Calculated properties

formula	symmetry	functional	magnetic anisotropy energy density [MJ/m³]	E_MCA [meV per magnetic atom]
Ca3MnBr8	R-3m, No. 166	r2SCAN + SOC	0.011	0.025